| compound | symmetry | system | theory | longest distance from Ba to its first shell of neighbours [Å] | mean transverse strain [%] |
|---|---|---|---|---|---|
| Ba2ZnBi2 | No. 72 | [010] axis strained uniaxially by -1.2% | HSE06 | 3.722 | 0.277 |